Simulation summary

Crystal & Space group & Method & Result \\
\hline
AuMgBr & P-3m1 & r²SCAN+rVV10 & net moment 0.00 μB/formula unit \\
Fe$_3$LaSrO$_7$ & P2$_1$ & r²SCAN+U & magnetic moment per formula unit 0.00 μB \\